r²SCAN+rVV10 gives TlN₂H₆F (C2/c, no. 15) an electron DOS mass mde of 1.2 m₀, an effective conduction band density of states (300 K) of 3.3e+19 cm⁻³, an E_CB2 − E_CB1 of 1.12 eV, a hole mass of 1.4 m₀, a mh* (DOS) of 2.7 m₀ and an effective DOS Nv (T = 300 K) of 1.1e+20 cm⁻³. r²SCAN+rVV10 predicts that CoSi (110) covered by Sn (100), fit 2 has a work of separation W_sep of 1.47 J/m^2, a shortest interatomic distance across the interface of 2.62 Å and a contact potential difference Φ(film) − Φ(substrate) of -1.12 eV. r²SCAN+U predicts that UTl₃I₇ (P1, no. 1) has an average Tl Bader charge of 0.64 e, an average U Bader charge of 2.05 e and an average I Bader charge of -0.57 e. r²SCAN+rVV10 gives Sn₂P₂Te₅ (P3̄m1, no. 164) (on the lattice of Ge2P2Te5) a lowest q = 0 optical phonon frequency ν_opt (minus sign if imaginary) of -71.99 cm^-1.